Crystal & Symmetry & Functional & Result \\
\hline
bcc Ta & - & r²SCAN & cell volume 36.09 Å³; number of atoms in the cell 2 \\
V17S32 & P1, No. 1 & r²SCAN & cell volume (49 atoms) 890.3 Å³; volume per atom 18.17 Å³ \\
SrCa2In2As4 & C2/m, No. 12 & HSE06 & cell volume (18 atoms) 527.3 Å³ \\
omega-phase Ti & - & GFN1-xTB (tight binding) & cell volume 54.55 Å³; number of atoms in the cell 3; volume per atom 18.18 Å³ \\
Sn2Ge11Si & R3m & r²SCAN & cell volume (hexagonal axes) 1021 Å³; number of formula units Z 3; volume per atom 24.31 Å³ \\
BaIn2Ga2 & I4/mmm, No. 139 & r²SCAN & cell volume 260.0 Å³; number of formula units Z 2; volume per atom 26.00 Å³ \\
VW2Ge2Si4 & Fmmm, No. 69 & PBE & cell volume 505.1 Å³; number of atoms in the cell 36 \\
Ta2MoC2Si & I4mm, No. 107 & HSE06 & cell volume (12 atoms) 159.1 Å³ \\
PuMnAl2 & Cmcm, No. 63 & r²SCAN & cell volume (Z = 4) 286.6 Å³ \\
CeThZr4N8 & Amm2 & r²SCAN & cell volume 374.9 Å³; number of formula units Z 2 \\
CsNa2VSe4 & I-42m, No. 121 & PBEsol & cell volume (Z = 2) 494.8 Å³ \\
CsHf6GaSi9Te2 & P-4m2, No. 115 & r2SCAN+rVV10 & cell volume (19 atoms) 364.6 Å³ \\